With r2SCAN+rVV10, we obtain for P3̄m1 PtTe₂ (0001)/Pnma TiSi (210) a work of separation of 0.99 J/m², a shortest distance across of 2.68 Å and a contact potential of 0.03 eV.
With r2SCAN meta-GGA, we obtain for Th₂BeSiC (space group P2₁/m) a unscreened plasma energy of free electrons of 2.37 eV, a least unscreened plasma energy over polarisations of 2.30 eV, a lowest plasmon of 15.08 eV, a sunlight absorbed by an opaque piece of 50 %, a daylight through a 10 nm film of 32 % and a width of hyperbolic range of 0.00 eV.
Calculations on Mn₂V₂Cr₃Ru (space group Pmmm) with DFT-LDA yield a density of states within about 0.4 eV of the Fermi level of 1.090 states/eV per atom, a spin polarisation near the Fermi level of 19.94 % and a largest spin moment on one atom of 1.597 μB.
With r2SCAN + SOC, we obtain for magnesium metastannate (space group I4/mcm) a r2SCAN gap with the coupling of 2.42 eV. Experiment gives MgSnO3 (phase not stated) an optical gap of 3.38 eV (film, direct allowed, spray-deposited from 1:1 Mg:Sn solution, annealed at 500 C, Tauc plot).
With r2SCAN meta-GGA, we obtain for Ba₂TaO₃N (space group Cmcm) a nearest neighbours (Ta–N) of 1.98 Å, a nearest neighbours (Ta–O) of 2.02 Å and a nearest neighbours (Ba–O) of 2.74 Å.
With r2SCAN meta-GGA, we obtain for MgFeRh₄Ga₂ (space group P4/mmm) an electrons per atom (filled shells, Ga 4p) of 2.4 and a band centre from the Fermi level (filled shells, Ga 4p) of -3.87 eV.
With r2SCAN+rVV10, we obtain for TaNSe (space group R3̄m) (remark: without LO-TO splitting) a highest zone-center phonon frequency of 609 cm⁻¹.
With r2SCAN meta-GGA, we obtain for TaRuRhZn (space group F4̄3m) a permittivity at 633 nm (ε1) of 12 and a permittivity at 633 nm (ε2) of 26.
Calculations on Zr₆Ir₇Ga₁₆ (space group Fm3̄m) with r2SCAN meta-GGA yield a mean Bader basin volume (Zr) of 15.1 Å³, a mean Bader basin volume (Ir) of 22.0 Å³ and a mean Bader basin volume (Ga) of 14.0 Å³.
Calculations on AgAlP₂Se₆ (space group C2) with r2SCAN+rVV10 yield an exfoliation energy of 16.5 meV/Å², an exfoliation energy of 58 meV/atom, a layer ionisation energy of 5.70 eV and a layer electron affinity of 3.79 eV.
With r2SCAN+SOC, we obtain for Ag_Zn in Ti₂TaZn₆ (space group P6/mmm) (substituted fraction x = 1/18) (remark: doubtful: it includes the strain energy of another functional's geometry) a substitution energy of 0.9 eV.
Calculations on C5H3At2N (space group Fmm2) with HSE06+D3(BJ) yield a computed smallest direct gap of 3.947 eV, a hole mass (harmonic mean over directions) of 0.848 m_e, a shear modulus (Hill average) of 5.35 GPa, a Young's modulus (Hill average) of 14.04 GPa and a Poisson's ratio (Hill average) of 0.312.